First-principles data

## triclinic PbZn4SnO4(001) in P1, No. 1
DFT-r2SCAN results
remark: on the ZnO side of (001), O next to Zn, H to O
r2SCAN dissociative adsorption energy of H2O (adjacent fragments): -0.51 eV